DFT results

At the AM05 level, IrRu3 in Pmmm shows a unit-cell volume of 53.49 Å³ and a number of formula units Z of 1.
According to GGA-PBE, TlCr5Te6Se2 in C2/m has a unit-cell volume (Z = 2) of 718.8 Å³.